PBEsol gives a neutral missing O atom (site 2 of 4) in CaMnGe2O7 (space group C2) (33-atom host supercell, chemical potentials taken from the elemental phases) an energy of formation of 3.17 eV.